First-principles data

ordered Sc2Ga2.5Al0.5 [P4/m, #83] by DFT (r2SCAN) => states at the Fermi level 0.48 per eV per atom
barium calcium molybdenum oxide (Ba3CaMo2O9) [C2, #5] by r2SCAN+U and HSE06 => elastic constant (C11) 217 GPa, elastic constant (C12) 68.2 GPa, elastic constant (C13) 70.3 GPa, elastic constant (C22) 216 GPa, elastic constant (C23) 75.6 GPa, elastic constant (C33) 202 GPa